DFT results

crystal, method, Fröhlich binding energy for holes [meV], large-polaron binding energy for electrons [meV]
ferroelectric Sn₂P₂S₆, r²SCAN, 59, 50